Computed values

At the DFT-r2SCAN level, TaZr2CN2 in R3m shows a unit cell volume (hexagonal axes, Z = 3) of 214.9 Å³.
According to MACE-MPA-0 (machine-learned potential), ruthenium disulfide in P42/mnm has a unit cell volume of 104.9 Å³ and a number of formula units Z of 2.
According to r2SCAN+rVV10, NbAgRb2Te4 in Fddd has a unit cell volume (64 atoms) of 2391 Å³ and a volume per atom of 37.36 Å³.
According to DFT-PBEsol, Cd3MgS3Se in P3m1 has a unit cell volume of 200.1 Å³, a number of formula units Z of 1 and a volume per atom of 25.01 Å³.
According to SevenNet-0 (machine-learned potential), LaFCl2 in C2/c has a unit cell volume of 389.5 Å³ and a number of atoms in the cell of 16.
At the DFT-HSE06 level, AgAuZr6 in Pm-3 shows a unit cell volume (8 atoms) of 168.8 Å³ and a volume per atom of 21.10 Å³.
At the DFT-PBEsol level, Ca4Se3 in R-3m shows a unit cell volume (hexagonal axes) of 587.2 Å³, a number of formula units Z of 3 and a volume per atom of 27.96 Å³.
According to r2SCAN+D3(BJ), HfSeS in P3m1 (remark: doubtful) has a unit cell volume of 143.3 Å³ and a number of atoms in the cell of 6.
According to DFT (LDA), GeSi3 in Pmma has a unit cell volume of 164.6 Å³, a number of formula units Z of 2 and a volume per atom of 20.57 Å³.
According to DFT-r2SCAN, Au4Mg2Se5S3 in P1 has a unit cell volume of 298.5 Å³ and a number of formula units Z of 1.
According to DFT-r2SCAN, Cu4RuTi3 in P4/mmm has a unit cell volume of 107.6 Å³ and a number of atoms in the cell of 8.
According to DFT (LDA), Hg3Cd5S7Se in P3m1 has a unit cell volume (16 atoms) of 396.3 Å³.
According to DFT-PBEsol, Zn5S3SeTe in R3m has a unit cell volume (hexagonal axes, 30 atoms) of 644.2 Å³.
At the HSE12 level, InPtLi2 in F-43m shows a unit cell volume (Z = 4) of 253.0 Å³.
At the DFT-PBEsol level, CdBa2O3 in P-3m1 shows a unit cell volume of 107.0 Å³ and a number of formula units Z of 1.
At the DFT-r2SCAN level, Cd3S2Te in Cc shows a unit cell volume (24 atoms) of 681.0 Å³.
At the DFT-r2SCAN level, TiVCrSb3 in P-6c2 shows a unit cell volume (12 atoms) of 259.9 Å³.
At the DFT-PBEsol level, AgNiSrSi in R3m shows a unit cell volume (hexagonal axes) of 242.2 Å³ and a number of atoms in the cell of 12.
According to PET-OMat-S (machine-learned potential), PtLa2 in I4/mcm has a unit cell volume of 350.4 Å³, a number of atoms in the cell of 12 and a volume per atom of 29.20 Å³.
According to MACE-MPA-0 (machine-learned potential), Zn2Ni5Cu in I4/mmm has a unit cell volume of 185.7 Å³ and a number of formula units Z of 2.
According to PBE0, calcium-ferrite-type CaGa2O4 has a unit cell volume (28 atoms) of 287.0 Å³.
At the DFT-HSE06 level, Ba2Y2O5 in Ima2 shows a unit cell volume (Z = 4) of 664.2 Å³.
According to DFT-r2SCAN, PtNi2ScLa2C4 in P21/c has a unit cell volume (40 atoms) of 618.0 Å³.
According to PET-OMat-S+D3(BJ) (machine-learned potential), In2NaAgTe4 in I-4 has a unit cell volume of 566.4 Å³, a number of atoms in the cell of 16 and a volume per atom of 35.40 Å³.